formula	space group	case	functional	remark	harmonic average of the effective mass of holes over crystal directions [mₑ]
orthorhombic perovskite BiInO3	Pna21	[010] axis strained uniaxially by +0.8%	r2SCAN	doubtful	2.738